Calculated properties

Formula; Space group; Method; Lowest optical phonon at the zone centre (negative if imaginary) [cm⁻¹]
HfZrGe2; R-3m; PET-MAD-S 1.6 (machine-learned potential); 115.1